Computed values

| crystal | symmetry | functional | result |
|---|---|---|---|
| Bi2 Li2 Mg1 Zn1 | No. 115 | r²SCAN | volume 24.6 Å³/atom |
| Br2 Cl6 Mo1 Tl3 | No. 2 | r2SCAN+U+rVV10 shifted to the HSE06 gap | computed onset–gap separation (E_onset − E_gap) 0.20 eV; direct absorption onset at α = 10 μm⁻¹ 3.00 eV; linear absorption coefficient (direct transitions, 589 nm) 2.2 per μm; photovoltaic efficiency limit of a 0.5 μm film from direct optical transitions 22.9 % |